Calculated properties

tetragonal Li2EuGeS4 (#121), at 300 kelvin by DFT-r2SCAN → frequency below which heat is carried (50%) 51 cm-1, frequency below which heat is carried (90%) 191 cm-1
trigonal K2Sn2Si2O7 (#164), at 600 kelvin by DFT-r2SCAN → frequency below which heat is carried (50%) 63 cm-1, frequency below which heat is carried (90%) 254 cm-1
monoclinic La4N2Te3 (#12), at 300 kelvin by r²SCAN+rVV10 → frequency below which heat is carried (50%) 46 cm-1, frequency below which heat is carried (90%) 265 cm-1
rhombohedral La2ZnFeO6 (#148), at 300 kelvin by r²SCAN+U → frequency below which heat is carried (50%) 197 cm-1, frequency below which heat is carried (90%) 456 cm-1
monoclinic Rh2Al9 (#14), at 600 kelvin by DFT-r2SCAN → frequency below which heat is carried (50%) 53 cm-1, frequency below which heat is carried (90%) 151 cm-1
AlB2-type YB2 (P6/mmm), at 600 K by DFT-r2SCAN → frequency below which heat is carried (50%) 142 cm-1, frequency below which heat is carried (90%) 406 cm-1
Sr2YGaS5 (Cmc21), at 600 K by DFT-r2SCAN → frequency below which heat is carried (50%) 48 cm-1, frequency below which heat is carried (90%) 134 cm-1
KAlF4 (P21/m), at 300 K by DFT-r2SCAN → frequency below which heat is carried (50%) 116 cm-1, frequency below which heat is carried (90%) 483 cm-1
orthorhombic In3O2F5 (#62), at 300 kelvin by DFT-r2SCAN → frequency below which heat is carried (50%) 66 cm-1, frequency below which heat is carried (90%) 173 cm-1
rock-salt KCl, at 300 kelvin by r²SCAN+rVV10 → frequency below which heat is carried (50%) 78 cm-1, frequency below which heat is carried (90%) 135 cm-1
monoclinic Na2PdO3 (#12), at 300 kelvin by DFT-r2SCAN → frequency below which heat is carried (50%) 100 cm-1, frequency below which heat is carried (90%) 222 cm-1
rhombohedral AuRhF6 (#148), at 300 kelvin by DFT-r2SCAN → frequency below which heat is carried (50%) 49 cm-1, frequency below which heat is carried (90%) 115 cm-1
CsTmZnTe3 (Cmcm), at 300 K by r²SCAN+rVV10 → frequency below which heat is carried (50%) 33 cm-1, frequency below which heat is carried (90%) 78 cm-1
CaAlAsO (P63mc), at 300 K by DFT-r2SCAN → frequency below which heat is carried (50%) 80 cm-1, frequency below which heat is carried (90%) 162 cm-1
BaNdInO4 (P21/c), at 300 K by DFT-r2SCAN → frequency below which heat is carried (50%) 39 cm-1, frequency below which heat is carried (90%) 205 cm-1
tetragonal ZnGeAs2 (#115), at 600 kelvin by DFT-r2SCAN → frequency below which heat is carried (50%) 51 cm-1, frequency below which heat is carried (90%) 117 cm-1
orthorhombic Sr3TaAs3O (#62), at 300 kelvin by r²SCAN+rVV10 → frequency below which heat is carried (50%) 37 cm-1, frequency below which heat is carried (90%) 87 cm-1
monoclinic MnSb2S4, at 300 kelvin by r²SCAN+rVV10 → frequency below which heat is carried (50%) 37 cm-1, frequency below which heat is carried (90%) 120 cm-1
monoclinic La4SbTe2Se (#10), at 600 kelvin by r²SCAN+rVV10 → frequency below which heat is carried (50%) 53 cm-1, frequency below which heat is carried (90%) 98 cm-1
tetragonal LiSr4Si4N8F (#104), at 300 kelvin by DFT-r2SCAN → frequency below which heat is carried (50%) 62 cm-1, frequency below which heat is carried (90%) 346 cm-1
orthorhombic Ag3NbTe2Se2 (#35), at 600 kelvin by r²SCAN+rVV10 → frequency below which heat is carried (50%) 18 cm-1, frequency below which heat is carried (90%) 47 cm-1
tetragonal SnF4 (#139), at 300 kelvin by r²SCAN+rVV10 → frequency below which heat is carried (50%) 81 cm-1, frequency below which heat is carried (90%) 194 cm-1
InCrF6 (R-3), at 300 K by r²SCAN+U → frequency below which heat is carried (50%) 55 cm-1, frequency below which heat is carried (90%) 150 cm-1
hexagonal MoSeS (#187), at 600 kelvin by r²SCAN+rVV10 → frequency below which heat is carried (50%) 90 cm-1, frequency below which heat is carried (90%) 153 cm-1